Formula & Symmetry & Theory & Colour parameter L* & a* (CIELAB colour) & CIELAB b* & Colour coordinate C* (CIELAB) \\
\hline
NbFe & Pm-3m & r²SCAN & 77 & 0.00 & -2 & 2 \\
Zr3ZnC & Cmmm, No. 65 & r²SCAN & 76 & 2 & 5 & 5 \\
Hf6ZnSe2 & P-62m & r²SCAN & 80 & 1 & 5 & 5 \\
Ca2IrSi & R3m, No. 160 & r2SCAN+rVV10 & 76 & -13 & 5 & 14 \\
NiGe3P4 & I-42m, No. 121 & r²SCAN & 75 & -2 & 0.00 & 3 \\
Mg5In & Cm, No. 8 & r²SCAN & 96 & 0.00 & 0.00 & 0.00 \\
Pt5SnSi & P4/mmm, No. 123 & r²SCAN & 81 & 3 & 0.00 & 3 \\
ordered Zr0.2Ti0.8 & I4/m, No. 87 & r²SCAN & 79 & 1 & 2 & 3 \\
Ta2Te3 & C2/m & r2SCAN+rVV10 & 69 & -1 & 6 & 6 \\
TiTaSi & Fddd, No. 70 & r²SCAN & 77 & 1 & -1 & 1 \\
NpCuPO & P4/nmm, No. 129 & r²SCAN & 69 & 1 & 9 & 9 \\
NiSi4P4 & P1, No. 1 & r²SCAN & 72 & -1 & 0.00 & 1 \\
ZrNi6Ge6 & P6/mmm, No. 191 & r²SCAN & 78 & -3 & 7 & 8 \\
CaIr2Ge2 & I4/mmm, No. 139 & r²SCAN & 72 & -3 & 9 & 9 \\
Ta2V3Mo & R-3m, No. 166 & r²SCAN & 83 & 1 & -2 & 2 \\
Ba2PdAl3 & P63/mmc & r²SCAN & 75 & 1 & -6 & 6 \\
Zr2Ir3Ge & R-3m, No. 166 & r²SCAN & 78 & -1 & 5 & 5 \\
CaPt2Al2 & P4/nmm & r²SCAN & 86 & 0.00 & 9 & 9 \\
PdCuAu & Cmcm & r²SCAN & 81 & 1 & 2 & 3 \\
Sr3Ag2Au3 & Cmcm & r²SCAN & 82 & -5 & 6 & 7 \\
ScMgRh4In2 & P4/mmm, No. 123 & r²SCAN & 77 & 5 & 2 & 6 \\
CsLiAuSb & R3m, No. 160 & r2SCAN+rVV10 & 66 & -1 & -4 & 4 \\
Sc2CoCu & P4/mmm & r²SCAN & 72 & -3 & 3 & 4 \\
Ca3LaGa4 & P4/mmm, No. 123 & r²SCAN & 82 & 1 & -1 & 2 \\